compound & symmetry & method & remark & result \\
\hline
Zr₂PdNiCu₂In₂ & P-4m2 & PBEsol & - & conventional cell volume 129.0 Å³; number of formula units Z 1; volume per atom 16.12 Å³ \\
HfSn₃S₃Se₅ & P3m1 & r2SCAN+rVV10 & - & conventional cell volume 298.5 Å³; number of atoms in the cell 12 \\
MnMoPtNi intermetallic & Pmmm & r²SCAN & doubtful & conventional cell volume (Z = 1) 54.77 Å³; volume per atom 13.69 Å³ \\
lutetium oxyhydroxide & Pnma & r²SCAN & - & conventional cell volume (32 atoms) 402.6 Å³; volume per atom 12.58 Å³ \\
Y₂Ti₃O₇S₂ & Cmc2₁ & r²SCAN & - & conventional cell volume (56 atoms) 830.5 Å³ \\
strontium iridium oxide (Sr₅Ir₂O₉) & P321 & r2SCANh & - & conventional cell volume 688.8 Å³; number of atoms in the cell 48 \\
sodium nitrate & P-1 & r²SCAN & - & conventional cell volume (Z = 2) 127.4 Å³ \\
cesium lithium rhodium chloride (Cs₂LiRhCl₆) & P-3m1 & optB88-vdW & - & conventional cell volume 266.3 Å³; number of atoms in the cell 10; volume per atom 26.63 Å³ \\
B20 ruthenium monosilicide & - & r²SCAN & - & conventional cell volume 104.4 Å³; number of atoms in the cell 8 \\
BaGe2 & P6/mmm & LDA & - & conventional cell volume (3 atoms) 79.67 Å³; volume per atom 26.56 Å³ \\
LaAg3Si2 & P6/mmm & PBE & - & conventional cell volume 120.2 Å³; number of atoms in the cell 6; volume per atom 20.04 Å³ \\
Cd₃ZnSeTe₃ & R3m & Stillinger-Weber (force field) & - & conventional cell volume (hexagonal axes) 742.1 Å³; number of atoms in the cell 24 \\
In4As3P & P-43m & r²SCAN & - & conventional cell volume (8 atoms) 221.1 Å³ \\
Ba2MnH6 & Fm-3m & r²SCAN & - & conventional cell volume 498.6 Å³; number of atoms in the cell 36 \\
thallium indium sulfide (TlIn₃S₅) & C2/m & HSE06 & - & conventional cell volume (36 atoms) 883.4 Å³ \\
M-fergusonite samarium niobate & - & PBEsol & - & conventional cell volume 301.8 Å³; number of atoms in the cell 24; volume per atom 12.57 Å³ \\
Ti₃Nb₃Ir₂ intermetallic & Pmm2 & PBEsol & - & conventional cell volume 127.5 Å³; number of atoms in the cell 8; volume per atom 15.94 Å³ \\
indium gallium nitride (In₂GaN₃) & P-3m1 & PBEsol & - & conventional cell volume 69.09 Å³; number of formula units Z 1 \\
lithium iron chloride (Li₂Fe₂Cl₇) & C2/m & r2SCAN+U+rVV10 & - & conventional cell volume (22 atoms) 646.6 Å³ \\
hafnium trisulfide & P2₁/m & PET-OMat-S+D3(BJ) (machine-learned potential) & - & conventional cell volume (8 atoms) 158.4 Å³ \\
potassium thallium cadmium bromide (KTlCdBr₄) & P2₁/m & r2SCAN+rVV10 & - & conventional cell volume (14 atoms) 474.5 Å³; volume per atom 33.89 Å³ \\
strontium lanthanum platinum antimonide (SrLaPt₂Sb₂) & P-3m1 & SevenNet-l3i5 (machine-learned potential) & - & conventional cell volume (Z = 1) 159.8 Å³ \\
1T-nickel ditelluride & - & PBEsol & - & conventional cell volume 65.36 Å³; number of atoms in the cell 3 \\
MgHg3S4 & R3m & AM05 & - & conventional cell volume (hexagonal axes) 599.2 Å³; number of atoms in the cell 24 \\